compound, space group, theory, remark, effective mass of electrons [m0]
AsBr6NiRb, "P312, No. 149", r²SCAN+U+rVV10, -, 17.00
K2Se6UY2, "C2/m, No. 12", r²SCAN+rVV10, -, 20.00
F6Ge2Sn, "C2/c, No. 15", r²SCAN+rVV10, -, 1.10
Sr2InGaO5, Cmc21, r2SCAN, -, 0.34
Br2FLa, "R3m, No. 160", SCAN+rVV10, -, 1.79
AlIn5Sb6, "R3, No. 146", r2SCAN, -, 0.03
AuRbS2Zn, "Cmme, No. 67", r²SCAN+rVV10, -, 0.51
C6H16N2O10Te2V2, P-1, r²SCAN+rVV10, -, 3.60
Cl6HgMnNa2, "R3, No. 146", vdW-DF-cx, doubtful, 0.51
AgCd2GaTe4, "I-42m, No. 121", r2SCAN, -, 0.08
ClI2Ti, "Cmcm, No. 63", r²SCAN+U+rVV10, -, 3.60
C5H8CuO5, "P21/c, No. 14", r²SCAN+rVV10, -, 19.00
In2NbBr4Cl2, C2/m, r²SCAN+rVV10, -, 2.20
SrNp2N4, I41/amd, r2SCAN, -, 3.60
Cl6RbSnTm, "P312, No. 149", r²SCAN+rVV10, -, 2.70
H4MgYb, "Cmc21, No. 36", r2SCAN, -, 1.10